When N_O in 3R-LaCuO₂ is calculated with HSE06, the (+/0) donor level above the valence band is 0.59 eV, the (+/0) donor level below the conduction band is 3.28 eV, the (0/-) acceptor level above the valence band is 1.52 eV and the (0/-) acceptor level below the conduction band is 2.34 eV. We ran HSE06 on F_O in non-crystalline Al₄₀O₆₀ (avg. over sites) (remark: this method failed its lab check; a learned potential made the glass; often metastable) and found that its (+/0) donor level above the valence band is 5.41 eV and its (+/0) donor level below the conduction band is 0.06 eV. We ran PBE0 on Ge on Al's site next to Mg on Al's site in wurtzite AlN in P63mc and found that its (+/0) donor level above the valence band is 0.58 eV and its (0/2-) transition level above the valence band is 5.58 eV. We ran r2SCAN+rVV10 with HSE06 band edges on Hᵢ in Bi₄(P₂Se₆)₃ in P1̄ and found that its (+/-) transition level above the valence band is 1.39 eV and its (+/-) transition level below the conduction band is 0.65 eV. When the Hf_Zr–Fᵢ pair in monoclinic zirconia in P2₁/c is calculated with HSE06 (remark: Hf_Zr–F_i(+1) can rearrange into a lower defect; Hf_Zr–F_i can rearrange into a lower defect), the (+/0) donor level above the valence band is 0.65 eV and the (+/0) donor level below the conduction band is 4.55 eV. We ran HSE06 on the Ga_Si–Ga_Si pair in alpha-quartz silica (remark: the host may rearrange around Ga_Si–Ga_Si(+1)) and found that its (+/0) donor level above the valence band is 0.28 eV and its (+/0) donor level below the conduction band is 7.51 eV. When Ni on Y's site in beta-Y2Si2O7 in C2/m is calculated with r2SCAN with HSE06 band edges, the (+/0) donor level above the valence band is 0.86 eV, the (+/0) donor level below the conduction band is 5.74 eV, the (0/-) acceptor level above the valence band is 1.55 eV, the (0/-) acceptor level below the conduction band is 5.05 eV, the (-/2-) double acceptor level above the valence band is 5.51 eV and the (-/2-) double acceptor level below the conduction band is 1.08 eV. We ran HSE06 on Ga on Y's site in Y3GaS6 in Cmc21 (site 8b at 0.18 0.4 0.09) (remark: further charges may be stable) and found that its (2+/0) transition level above the valence band is 1.19 eV, its (2+/0) transition level below the conduction band is 1.91 eV, its (0/2-) transition level above the valence band is 2.29 eV and its (0/2-) transition level below the conduction band is 0.80 eV. We ran HSE06 on Li_Cd in CdSnSbP in Cc and found that its (0/-) acceptor level above the valence band is 0.02 eV and its (0/-) acceptor level below the conduction band is 0.57 eV. When Zr_Ho in TbHo₃S₆ in P2₁/m (crystallographic site 2e, x/a = 0.16, y/b = 0.25, z/c = 0.58) is calculated with r2SCAN with HSE06 band edges (remark: 4f levels left out), the (+/0) donor level above the valence band is 1.86 eV and the (+/0) donor level below the conduction band is 0.04 eV. When V_Si in Cu₂CdSiSeS₃ in Cm is calculated with HSE06, the (2+/+) double donor level above the valence band is 0.57 eV, the (2+/+) double donor level below the conduction band is 1.52 eV, the (-/2-) double acceptor level above the valence band is 1.21 eV and the (-/2-) double acceptor level below the conduction band is 0.87 eV. When V_Mg in MgAs₂ in I4₁22 is calculated with HSE06 (remark: further charges may be stable), the (2+/0) transition level above the valence band is 0.19 eV, the (2+/0) transition level below the conduction band is 1.29 eV, the (0/2-) transition level above the valence band is 0.75 eV and the (0/2-) transition level below the conduction band is 0.74 eV. We ran DD-RSH-CAM on Al_Li in Cs₂LiAl₃F₁₂ in R3̄m (remark: further charges may be stable) and found that its (2+/0) transition level above the valence band is 11.25 eV and its (2+/0) transition level below the conduction band is 2.78 eV. When Hᵢ in lanthanum fluoride selenide in P6₃/mmc is calculated with HSE06, the (+/-) transition level above the valence band is 2.09 eV and the (+/-) transition level below the conduction band is 0.54 eV. We ran r2SCAN with HSE06 band edges on Cl on Se's site in GeIrSe in P21 (site 2a at 0.34 0.26 0.94) and found that its (+/0) donor level above the valence band is 0.74 eV, its (+/0) donor level below the conduction band is 0.61 eV, its (0/-) acceptor level above the valence band is 0.87 eV and its (0/-) acceptor level below the conduction band is 0.48 eV. When V_In in CuZn₃InS₅ in P1 (site at 0.5 0.06 0.8, multiplicity 1, Wyckoff letter a) is calculated with HSE06 (remark: further charges may be stable), the (+/-) transition level above the valence band is 0.60 eV, the (+/-) transition level below the conduction band is 1.58 eV, the (-/2-) double acceptor level above the valence band is 0.99 eV, the (-/2-) double acceptor level below the conduction band is 1.18 eV, the (2-/3-) triple acceptor level above the valence band is 1.44 eV and the (2-/3-) triple acceptor level below the conduction band is 0.74 eV. We ran r2SCAN+rVV10 with HSE06 band edges on V_Bi in Bi₄GeTe₇ in P3̄m1 (2d (1/3, 2/3, z) with z = 0.15) and found that its (+/3-) transition level above the valence band is 0.19 eV and its (+/3-) transition level below the conduction band is 0.77 eV. When Y on Al's site in Y4Al2O9 in P21/c (site 4e at 0.35 0.68 0.89) is calculated with HSE06 (remark: further charges may be stable), the (2+/0) transition level above the valence band is 0.86 eV, the (2+/0) transition level below the conduction band is 5.17 eV, the (0/2-) transition level above the valence band is 5.70 eV and the (0/2-) transition level below the conduction band is 0.34 eV. When Sr_Ag in Ag₂GaAlO₄ in P3̄m1 is calculated with HSE06, the (+/0) donor level above the valence band is 2.37 eV and the (+/0) donor level below the conduction band is 0.06 eV. When Si on N's site next to interstitial O in beta-Si3N4 in P63/m is calculated with r2SCAN (remark: Si_N–O_i(+1) can rearrange into a lower defect; the host may rearrange around Si_N–O_i(+1); Si_N–O_i can rearrange into a lower defect), the (+/-) transition level above the valence band is 1.67 eV. When Te_Zn in CdZn₂Te₃ in Cc (site at 0.0 0.42 0.0, multiplicity 4, Wyckoff letter a) is calculated with r2SCAN+rVV10 with HSE06 band edges, the (2+/+) double donor level above the valence band is 0.17 eV, the (2+/+) double donor level below the conduction band is 1.84 eV, the (+/0) donor level above the valence band is 0.59 eV, the (+/0) donor level below the conduction band is 1.43 eV, the (0/-) acceptor level above the valence band is 1.33 eV and the (0/-) acceptor level below the conduction band is 0.68 eV. When N_O in Pb₃ZrTi₂O₉ in Cm (crystallographic site 4b, atomic coordinates (0.2, 0.25, -0.03)) is calculated with DD-RSH-CAM, the (3+/2+) triple donor level above the valence band is 0.51 eV, the (3+/2+) triple donor level below the conduction band is 3.49 eV, the (2+/-) transition level above the valence band is 1.35 eV and the (2+/-) transition level below the conduction band is 2.65 eV. We ran r2SCAN with HSE06 band edges on V_Mg in Mg₃HgS₄ in P4̄3m (remark: further charges may be stable) and found that its (4+/2+) transition level above the valence band is 0.36 eV, its (4+/2+) transition level below the conduction band is 2.62 eV, its (2+/0) transition level above the valence band is 1.01 eV, its (2+/0) transition level below the conduction band is 1.97 eV, its (-/2-) double acceptor level above the valence band is 1.80 eV and its (-/2-) double acceptor level below the conduction band is 1.18 eV. When Ga on Cu's site in Cu2Ga2TeS3 in C2 is calculated with HSE06, the (2+/0) transition level above the valence band is 0.94 eV and the (2+/0) transition level below the conduction band is 0.83 eV. We ran DD-RSH-CAM on Oᵢ in strontium metavanadate in C2/m (remark: The perfect crystal gains by a distortion that a defect or a carrier set off in another calculation, so it is probably unstable at 0 K, and these numbers are for the undistorted form) and found that its (+/0) donor level above the valence band is 2.52 eV, its (+/0) donor level below the conduction band is 2.78 eV, its (0/2-) transition level above the valence band is 3.67 eV and its (0/2-) transition level below the conduction band is 1.63 eV. We ran DD-RSH-CAM on Cl vacancy in AlICl6 in P21 (site 2a at 0.2 0.04 0.32) (remark: further charges may be stable) and found that its (+/-) transition level above the valence band is 2.18 eV and its (+/-) transition level below the conduction band is 2.83 eV. We ran HSE06 on Bi on Ir's site in BiGaIr2S6 in P21/m (site 2e at 0.46 0.25 0.35) (remark: further charges may be stable) and found that its (2+/+) double donor level above the valence band is 0.24 eV, its (2+/+) double donor level below the conduction band is 1.40 eV, its (+/0) donor level above the valence band is 0.53 eV and its (+/0) donor level below the conduction band is 1.12 eV. We ran r2SCAN with HSE06 band edges on Zr on Y's site in Y3CuGeS7 in P63 and found that its (+/0) donor level above the valence band is 2.07 eV, its (+/0) donor level below the conduction band is 0.79 eV, its (0/3-) transition level above the valence band is 2.45 eV and its (0/3-) transition level below the conduction band is 0.41 eV. We ran r2SCAN with HSE06 band edges on Si_B in BaHf(BO₃)₂ in R3̄c and found that its (+/0) donor level above the valence band is 3.70 eV, its (+/0) donor level below the conduction band is 2.89 eV, its (0/-) acceptor level above the valence band is 4.16 eV and its (0/-) acceptor level below the conduction band is 2.43 eV. We ran r2SCAN with HSE06 band edges on Se_As in LaYZn₂As₂O₂ in P4mm (site at 0 0 0.46, multiplicity 1, Wyckoff letter a) and found that its (+/0) donor level above the valence band is 1.57 eV and its (+/0) donor level below the conduction band is 0.01 eV. We ran r2SCAN with HSE06 band edges on K on Y's site in cubic Y2O3 in Ia-3 (site 8a at 0 0 0) (remark: further charges may be stable) and found that its (-/2-) double acceptor level above the valence band is 1.50 eV and its (-/2-) double acceptor level below the conduction band is 4.15 eV. We ran HSE06 on Al on Ge's site in BaGeF6 in R-3m (remark: further charges may be stable) and found that its (0/-) acceptor level above the valence band is 1.46 eV and its (0/-) acceptor level below the conduction band is 7.10 eV.